DFT results

1. La2W3O12 (C2/c, No. 15), neutral tungsten vacancy (V_W), Wyckoff position 4e at (0, 0.88, 0.25), W-rich limit: r²SCAN formation energy E_f 12.05 eV
2. L21 Co2FeSi, neutral iron vacancy (V_Fe), at the Fe-rich extreme: r²SCAN formation energy E_f 1.13 eV
3. Mg3Cd4S4Se3 (P1, No. 1), neutral sulfur vacancy (V_S) (next to 1 Cd and 3 Mg), 28 atoms per supercell, pure elements as reference: PBEsol formation energy E_f 3.52 eV
4. Sr2Au4InSi3 (P-4m2), neutral Au vacancy (site 1 of 3), 30-atom cell, from the pure elements: r²SCAN formation energy E_f 1.18 eV
5. Sc3Pt2Au (P4/mmm, No. 123), neutral platinum vacancy (V_Pt), 24 atoms per supercell, pure elements as reference: HSE06 (remark: doubtful: it includes the strain energy of another functional's geometry) formation energy E_f 2.89 eV
6. Sc2PdAu (P4/mmm, No. 123), neutral scandium-on-gold antisite defect (Sc_Au), 32 atoms per supercell, pure elements as reference: PET-OMat-S (machine-learned potential) formation energy E_f 2.05 eV
7. CsKNa2Te2 (P4mm, No. 99), neutral potassium self-interstitial (K_i), 24 atoms per supercell, pure elements as reference: PBEsol formation energy E_f 1.34 eV
8. Ti2AlC (R-3m, No. 166), neutral aluminum vacancy (V_Al), 28 atoms per supercell, pure elements as reference: HSE06 (remark: doubtful: it includes the strain energy of another functional's geometry) formation energy E_f 2.50 eV
9. Mg2Ag3Cd3 (P-6m2, No. 187), neutral silver-on-magnesium antisite defect (Ag_Mg) (site 2 of 2), 24 atoms per supercell, pure elements as reference: PBEsol formation energy E_f 0.41 eV
10. Hf3TiNbN5 (R3m, No. 160), neutral niobium vacancy (V_Nb), 40 atoms per supercell, pure elements as reference: PET-MAD-S 1.6 (machine-learned potential) formation energy E_f 0.55 eV
11. Mg3Pd4Sb (R-3m), neutral Mg vacancy (14-fold site), 32-atom cell, from the pure elements: HSE06 (remark: doubtful: it includes the strain energy of another functional's geometry) formation energy E_f 2.15 eV
12. InGa2As3 (Cc, No. 9), neutral indium vacancy (V_In), at the In-rich extreme: r²SCAN+rVV10 formation energy E_f 3.59 eV
13. AgCu2Al2 (P4/mbm), neutral Al-on-Ag antisite, 40-atom cell, from the pure elements: MACE-MPA-0 (machine-learned potential) formation energy E_f 0.11 eV
14. Sc4AsSb2Bi (P2/m, No. 10), neutral arsenic-on-bismuth antisite defect (As_Bi), 32 atoms per supercell, pure elements as reference: r²SCAN+SOC formation energy E_f -1.56 eV
15. GaAl5PAs5 (R3, No. 146), neutral arsenic vacancy (V_As) (site 1 of 3), 24 atoms per supercell, pure elements as reference: vdW-DF2 (remark: doubtful) formation energy E_f 3.94 eV
16. GaAl3O6 (R-3), neutral O vacancy, site 18f at 0.01 0.71 0.37, O-rich: r²SCAN formation energy E_f 6.13 eV